DFT results

AgAuAs2Te2 (Cc) / HSE / theoretical E_g (direct): 1.00 eV
GaGeTe (R-3m) / HSE / theoretical E_g (direct): 0.91 eV / theoretical fundamental gap including spin–orbit effects: 0.82 eV
Cs3AcNb2O8 (P-3m1) / HSE / theoretical E_g (direct): 6.04 eV / theoretical fundamental gap including spin–orbit effects: 5.99 eV / theoretical lowest direct bandgap including spin-orbit interaction: 6.00 eV
MoO(OH) (P2_1/m) / HSE / theoretical E_g (direct): 2.91 eV
Li2SrCaSb2 (P-3m1) / HSE / theoretical E_g (direct): 1.65 eV / theoretical fundamental gap including spin–orbit effects: 0.84 eV / theoretical lowest direct bandgap including spin-orbit interaction: 1.50 eV
Cs2OsO5 (Fmm2) / HSE / theoretical E_g (direct): 3.25 eV / theoretical fundamental gap including spin–orbit effects: 3.01 eV / theoretical lowest direct bandgap including spin-orbit interaction: 3.18 eV
YBi7Ti6O24 (P1) / HSE / theoretical E_g (direct): 3.94 eV / theoretical fundamental gap including spin–orbit effects: 3.25 eV / theoretical lowest direct bandgap including spin-orbit interaction: 3.54 eV
Bi2GeSe4 (R3m) / HSE / theoretical E_g (direct): 0.46 eV / theoretical fundamental gap including spin–orbit effects: 0.00 eV
ScTa3O9 (C2/c) / HSE / theoretical E_g (direct): 5.70 eV
HfTcPtAl (F-43m) / HSE / theoretical E_g (direct): 0.50 eV / theoretical fundamental gap including spin–orbit effects: 0.42 eV / theoretical lowest direct bandgap including spin-orbit interaction: 0.42 eV
PbHf3O8 (P2) / HSE / theoretical E_g (direct): 3.98 eV / theoretical fundamental gap including spin–orbit effects: 3.95 eV / theoretical lowest direct bandgap including spin-orbit interaction: 4.00 eV
Ca3MgTe4 (P4/mmm) / HSE / theoretical E_g (direct): 2.24 eV / theoretical fundamental gap including spin–orbit effects: 1.78 eV / theoretical lowest direct bandgap including spin-orbit interaction: 1.93 eV